| Compound | Space group | Functional | Strongest Raman line efficiency [×10⁻⁹ per cm per sr] | Total Raman efficiency [×10⁻⁹ per cm per sr] |
|---|---|---|---|---|
| Ca3AuN | Pm-3m | DFT-r2SCAN | 0 | 0 |
| chromium rhodium nitride (Cr3RhN) | No. 221 | DFT-r2SCAN | 0 | 0 |